| formula | symmetry | functional | result |
|---|---|---|---|
| Fe2CoNi | Imm2, #44 | EAM (force field) | unit cell volume (Z = 2) 90.19 Å³ |
| GaB4As2P2Sb | P1 | PET-OMAD-S (machine-learned potential) | unit cell volume (Z = 1) 149.5 Å³ |
| La2Rh2PdGe3 | Amm2, #38 | DFT (PBEsol) | unit cell volume 314.6 Å³; number of atoms in the cell 16; volume per atom 19.66 Å³ |
| Ti2PtP2 | P6_3/mmc, #194 | r2SCAN meta-GGA | unit cell volume (Z = 2) 157.5 Å³; volume per atom 15.75 Å³ |